Calculated properties

formula, symmetry, functional, conduction-band density-of-states effective mass [m₀], conduction-band effective DOS at 300 K [cm⁻³], energy difference from the first conduction band to the next with the same spin [eV], effective mass of a hole (m*h) [m₀], valence-band density-of-states effective mass [m₀], effective density of states at the valence band edge at 300 K [cm⁻³]
Li8SbS6, "R-3, no. 148", r2SCAN, 2.0, 7.2e+19, 2.71, 15, 13, 1.1e+21